Simulation summary

With PBE, we obtain for HfGeO4 (I-4m2) a unit cell volume of 150.7 Å³ and a number of atoms in the cell of 12.

Calculations on Ni10SeS7 (P1) with PBEsol yield a unit cell volume (18 atoms) of 239.4 Å³ and a volume per atom of 13.30 Å³.

With r2SCAN, we obtain for CrB-type ZrAl (Cmcm) a unit cell volume (Z = 4) of 157.0 Å³ and a volume per atom of 19.63 Å³.

Calculations on Sn2Ge9Si (P3m1) with optB88-vdW yield a unit cell volume of 311.2 Å³ and a number of formula units Z of 1.

Calculations on La2Cu2Sn (Cmmm) with HSE06 yield a unit cell volume of 245.3 Å³ and a number of atoms in the cell of 10.

Calculations on Ni8SbP2 (C2/m) with PET-OMat-S (machine-learned potential) yield a unit cell volume of 265.9 Å³ and a number of atoms in the cell of 22.

With PBEsol, we obtain for Hg3Pb2S5 (I-4m2) a unit cell volume of 575.1 Å³ and a number of atoms in the cell of 20.

With OFR2, we obtain for MgHfPdIn (F-43m) a unit cell volume of 296.9 Å³ and a number of formula units Z of 4.

With r2SCAN, we obtain for TiZrSi (I4/mmm) a unit cell volume of 210.7 Å³ and a number of atoms in the cell of 12.

With MACE-MPA-0 (machine-learned potential), we obtain for TiFeLaBaO6 (F-43m) a unit cell volume of 512.2 Å³, a number of atoms in the cell of 40 and a volume per atom of 12.80 Å³.

Calculations on SnSi7 (Cm) with PET-OMat-S (machine-learned potential) yield a unit cell volume (16 atoms) of 353.2 Å³ and a volume per atom of 22.08 Å³.

Calculations on RuMn3Cu3CaO12 (R-3) with r²SCAN+U yield a unit cell volume (hexagonal axes, Z = 3) of 583.8 Å³.